Calculated properties

formula & space group & functional & remark & result \\
\hline
triclinic AgCuF$_{5}$ & P$\bar{1}$, No. 2 & r²SCAN & - & magnetic moment per formula unit 0.00 μB \\
monoclinic MgInF$_{5}$ & C2/c, No. 15 & r²SCAN & - & magnetic moment per formula unit 0.00 μB \\
orthorhombic MoCo$_{2}$Ni & Pmm2, No. 25 & PBE & another spin order may be lower & total magnetic moment per formula unit 2.12 μB \\
trigonal VSnS$_{2}$Se$_{2}$ & P$\bar{3}$m1, No. 164 & r2SCAN+D3(BJ) & another spin order may be lower & total magnetization 1.04 μB per formula unit \\
monoclinic K$_{2}$TlCeCl$_{6}$ & P2$_{1}$/c, No. 14 & r2SCAN+U & - & net magnetic moment 1.0 μB/formula unit \\
tetragonal Tb$_{2}$NiAl$_{4}$Si$_{2}$ & I4/mmm, No. 139 & r²SCAN & 4f moments left out & total magnetic moment per formula unit 0.00 μB \\
tetragonal NaTlO$_{2}$ & I$\bar{4}$2d, No. 122 & r2SCAN+rVV10 & - & net magnetic moment 0.00 μB/formula unit \\
rhombohedral K$_{2}$PbBe$_{2}$F$_{8}$ & R$\bar{3}$m, No. 166 & r²SCAN & - & magnetic moment 0.00 μB per formula unit \\
full-Heusler MnRh$_{2}$Sb & Fm$\bar{3}$m, No. 225 & r²SCAN & - & magnetic moment 5.50 μB/formula unit \\
Mn2AgAl3 & P4/mmm & LDA & other calculations of this phase find no net moment & net moment 3.87 μB/formula unit \\
rhombohedral K$_{4}$PbPu$_{3}$O$_{12}$ & R$\bar{3}$, No. 148 & r2SCAN+U & - & net magnetic moment 0.00 μB/formula unit \\
orthorhombic NaCoSbO$_{4}$ & Imma, No. 74 & r2SCAN+U & - & net magnetic moment 0.00 μB per formula unit \\
triclinic MgO$_{4}$H$_{2}$ & P$\bar{1}$, No. 2 & r²SCAN & - & magnetic moment per formula unit 0.00 μB \\
hP16-tungsten triboride & - & r²SCAN & - & total spin moment 0.00 μB/formula unit \\
orthorhombic MgSn$_{5}$N$_{4}$ & Pmm2, No. 25 & r2SCAN+rVV10 & - & net moment per formula unit 0.00 μB \\
Ti4Al3Si & I4/mmm & r²SCAN & - & total magnetization 0.00 μB per formula unit \\